Formula; Space group; Theory; Result
BaTh(PO4)2; C2/c; r2SCAN; "energy above hull 0.0 meV/atom; cohesive energy 6.34 eV/atom; density 5.71 g/cm³; formation energy with spin-orbit coupling -3.219 eV/atom"
K3Se2S; P-62m; r²SCAN+rVV10; "energy above hull 0.0 meV/atom; cohesive energy 2.99 eV/atom; density 2.63 g/cm³"
NaLiMnCl4; Imma; r²SCAN+U; "energy above hull 15 meV/atom; density 2.39 g/cm³"
RbCeCo2Cl8; R-3; r²SCAN+U+rVV10; "energy above hull 85 meV/atom; density 3.18 g/cm³"